Calculated properties

[r²SCAN+rVV10] amorphous Se0.77Ge0.23 (remark: a learned potential made the glass): electronic dielectric constant = 6.69, static dielectric constant ε0 = 8.75
[r²SCAN] intermetallic NbV2Mo3 in No. 123: unscreened Drude plasma energy = 7.41 eV, lowest of the three principal unscreened plasma energies = 6.56 eV, position of the lowest plasmon resonance = 11.26 eV, −ε1/ε2 at 633 nm = 0.05, fraction of incident sunlight absorbed by an opaque specimen = 32 %, daylight transmittance of a 10 nm film = 15 %
[r²SCAN with HSE06 band edges] yttrium carbide (Y4C7) in No. 14, Y-site vacancy (VY), 4e site at (0.05, 0.16, 0.16), most favorable growth conditions for the defect (remark: further charges may be stable): formation energy (charge -2, Fermi level at VBM) = 5.77 eV, formation energy (charge -3, Fermi level at VBM) = 6.24 eV
[r²SCAN] Ba3GeO5 in P4/ncc, at 300 K: frequency at which the normalised accumulated lattice thermal conductivity reaches 50% = 44 cm⁻¹, frequency at which the normalised accumulated lattice thermal conductivity reaches 90% = 303 cm⁻¹